Within DFT-r2SCAN, Ni7Y3P4 (C2/m) is found to have a shortest Ni–P distance of 2.27 Å and a shortest Y–P distance of 2.81 Å. Sn2Se5 (C2/m) was studied in PET-MAD-S 1.6 (machine-learned potential), where its E_f equals -0.1 eV per atom.